crystal; symmetry; system; theory; result
Ba₄Mg(CN₂)₄F₂; #14; F vacancy (Va_F) diffusion, ion charge: -1, path: the easiest; HSE06 on a learned potential's paths; Em 1.77 eV
AgBiOS; #54; -; r2SCAN shifted to the HSE06 gap; "long-wavelength limit of the optical refractive index n∞ 2.93; electronic part of the relative permittivity (εel) 8.59; RI at 589 nm 3.25; long-wavelength Δn 0.103; birefringence at 589 nm 0.184; direct absorption edge (α = 1 μm⁻¹) 2.55 eV"
Ti₃Co₅B₂; #127; -; DFT-r2SCAN; "density 7.06 g/cm³; E_compound − E_competing phases 15 meV/atom; density of states at the Fermi level 0.37 per eV per atom"
Fe₆O₇F₅; #6; -; DFT-HSE06; "maximum magnitude of the atomic-sphere moment μ(Fe) 3.97 μ_B; maximum magnitude of the atomic-sphere moment μ(O) 0.14 μ_B"